DFT results

vanadium dioxide (space group I$\bar{4}$m2) (double counting: following, bands: r2scan, kelvin: 600, wavelength: 633) was studied in r2SCAN+DMFT at 600 K with no U on the anions, paramagnetic, from the conductivity under 0.5 eV, where its DMFT plasma energy from the partial conductivity sum rule with a cutoff of 0.5 eV equals 2.03 eV.